Calculated properties

Within DFT-r2SCAN, ordered Cd0.8Zn0.2Te (Imm2) is found to have a cell volume V of 676.3 Å³, a number of atoms in the cell of 20 and a volume per atom of 33.82 Å³.